- BP grown in a hydrogen ambient (10^−1 bar, 1100 °C, anion share 0.5) with Be at a doping level of 10^20.35 cm⁻³ and given a post-growth anneal at 700 °C: VASP (PBEsol with hybrid band edges) (remark: in holes, at the solubility limit) log10 of the doping limit per cm³ 18.64